Calculated properties

- Mn3N [P6322], -0.8% biaxial strain in the (10-10) plane: DFT (r2SCAN) c-axis length 4.484 Å, ρ 6.500 g/cc, average distance from each atom to its closest neighbor 1.955 Å, minimum distance from N to its nearest neighbors 1.953 Å, longest N–X distance (X = first-shell neighbor) 1.961 Å, (10-10) out-of-plane strain 0.543 %
- Ga2In4SSe5 [P3m1, #156], -1.2% uniaxial strain along [1-100]: HSE06+D3 (remark: doubtful: the cell may not be fully relaxed) c-axis length 25.23 Å, average lateral strain 0.272 %
- CsKZrF6 [P312]: DFT-PBEsol (remark: doubtful) c-axis length 5.817 Å
- BaSrO2 (barium strontium oxide) [P-6m2, #187], -1% uniaxial strain along [11-20]: DFT-PBEsol c-axis length 6.372 Å, ρ 5.881 g/cc, average distance from each atom to its closest neighbor 2.603 Å, minimum distance from O to its nearest neighbors 2.581 Å, longest O–X distance (X = first-shell neighbor) 2.685 Å, average lateral strain 0.286 %